Crystal; Space group; Functional; ΔE_f [eV per atom]
SrPt₂; #227; GGA-PBEsol; -0.84